Q: What does AM05 give for NiMnCo2B2 (Fmm2)?
A: The N(E) within ~0.2 eV of E_F is 0.994 states/eV per atom, the DOS spin polarization near E_F is -38.36 % and the maximum local spin moment is 2.446 μ_B.

Q: What does r²SCAN give for the (v_B + S_N) complex in cubic boron nitride (remark: S_N–v_B(0) has rearranged away from the named sites)?
A: The binding energy E_b for S_N^+1 + v_B^-1 ⇌ (S_N–v_B)^0 (positive if bound) is 3.83 eV.